Formula & Space group & Case & Functional & Adsorption energy of intact CH4 (r²SCAN) [eV] \\
\hline
Ho-Ag-Pb compound HoAgPb & P63mc & (10-12) slab & r2SCAN & -0.25 \\